We ran r2SCAN with the gap of HSE06, with independent particles on ZrTaNbON4 (Cmc21) (gap: HSE06, wavelength: 248, period: 100, width: 30, height: 150) and found that its n_film(248 nm) is 3.01 and its extinction coefficient k of the film at 248 nm is 1.63.

When chromium cobalt phosphide (CrCoP) (P-62m) is calculated with r2SCAN, the orbital-resolved DOS at EF for Cr 3d (eV⁻¹ per Cr atom) is 0.87, the orbital-resolved DOS at EF for Co 3d (eV⁻¹ per Co atom) is 0.91 and the orbital-resolved DOS at EF for P 3p (eV⁻¹ per P atom) is 0.18.

We ran HSE06 + spin-orbit coupling on electrons as charge carriers in lead selenide (PbSe2) (Pa-3) and found that its S (900 K, doping 1e+18 cm⁻³) is 78 μV/K, its S (900 K, doping 1e+19 cm⁻³) is -235 μV/K, its S (900 K, doping 1e+20 cm⁻³) is -246 μV/K and its S (900 K, doping 1e+21 cm⁻³) is -143 μV/K.

We ran r2SCAN+DMFT at 600 K with a fixed double counting, paramagnetic on inverse Heusler Fe2CoGe and found that its PM-state E_gap (DMFT) is 0.0 eV, its maximum DMFT instantaneous local moment √⟨m_z²⟩ is 2.70 μB and its largest screened local moment along one axis from paramagnetic DMFT is 2.46 μB.

We ran HSE06 + spin-orbit coupling on electrons as charge carriers in magnesium zinc telluride (MgZn2Te3) (Cc) and found that its maximum S²σ/τ at room temperature for abs(S) ≥ 100 μV/K is 1.5 ×10¹⁰ W/(m K² s).

We ran r2SCAN on rhombohedral Bi (R-3m) (+1.5% uniaxial strain along [1-100]) and found that its lowest zone-centre optic mode frequency (negative when imaginary) is 82.53 1/cm.

We ran MACE-MPA-0 (machine-learned potential) on potassium lanthanum oxide (KLaO2) (P63/mmc) and found that its shear modulus (VRH average) is 33.13 GPa, its Hill-averaged Young's modulus is 84.60 GPa, its elastic modulus C11 is 151.8 GPa, its elastic modulus C12 is 52.25 GPa, its elastic modulus C13 is 18.95 GPa and its elastic modulus C33 is 104.1 GPa.

When lithium cobalt nitride (LiCoN) (Pmn21) is calculated with PBEsol, the atomic volume is 9.3 Å³/atom.

When Zr2NiPdCu2Al2 (P-4m2) is calculated with r2SCAN, the real dielectric function ε1(633 nm) is 0.96 and the ε2 at 633 nm is 13.

When lead bismuth selenide (Pb2Bi2Se5) (P-3m1) is calculated with r2SCAN+rVV10, the √⟨u_c²⟩ of Pb at 298 K is 0.121 Å, the rms displacement of Pb perpendicular to c at 298 K is 0.109 Å, the √⟨u_c²⟩ of Bi at 298 K is 0.122 Å, the rms displacement of Bi perpendicular to c at 298 K is 0.108 Å, the √⟨u_c²⟩ of Se at 298 K is 0.109 Å and the rms displacement of Se perpendicular to c at 298 K is 0.099 Å.

When intermetallic Cu6GaSn (Pmm2) is calculated with r2SCAN, the enthalpy of formation is -0.02 eV/atom.

When intermetallic ZrTa4Mo5 (P4/mmm) is calculated with r2SCAN, the modulus of rigidity is 58.6 GPa, the E-modulus is 161 GPa, the Poisson's coefficient ν is 0.37, the mass per unit volume is 12.6 g/cm³, the bulk modulus under hydrostatic loading is 214 GPa and the universal anisotropy index (5G_V/GR + KV/KR − 6) is 0.69.